According to r2SCAN, Sc2SnSiO7 (Cm) (remark: without LO-TO splitting) has a highest zone-center phonon frequency of 1076 cm⁻¹.
At the r2SCAN level, chromium(III) sulfide (Cr₂S₃) (P2₁/m) shows a rms displacement along one axis at 298 K (Cr) of 0.075 Å and a rms displacement along one axis at 298 K (S) of 0.078 Å.
At the r2SCAN+rVV10 with HSE06 band edges level, a Hg vacancy in HgCd₂SeS₂ (Cmc2₁) (defect formation energy minimized over growth conditions) (remark: further charges may be stable) shows a formation energy with Fermi level at valence band top (charge +4) of 1.53 eV, a formation energy with Fermi level at valence band top (charge +3) of 1.26 eV, a formation energy with Fermi level at valence band top (charge +2) of 1.03 eV, a formation energy with Fermi level at valence band top (charge +1) of 2.04 eV, a formation energy with Fermi level at valence band top (charge 0) of 2.06 eV and a formation energy with Fermi level at valence band top (charge -1) of 2.54 eV.
According to r2SCAN+rVV10, CrTe2 (Cmce) has a states at the Fermi level per eV per atom of its element (Cr 3d) of 0.34, a states at the Fermi level per eV per atom of its element (Te 5s) of 0.013 and a states at the Fermi level per eV per atom of its element (Te 5p) of 0.46.